Simulation summary

| Compound | Space group | Method | Conduction-band Fröhlich electron–phonon coupling constant | Stabilisation energy of the electron polaron [meV] | Electron-polaron mass m_pol [m₀] | Fröhlich coupling constant α for holes | Polaron binding energy Ep (holes) [meV] | h⁺ polaron eff. mass [m₀] |
|---|---|---|---|---|---|---|---|---|
| LaTaON2 | P21/c | DFT-r2SCAN | 1.33 | 99 | 0.93 | 2.30 | 172 | 3.6 |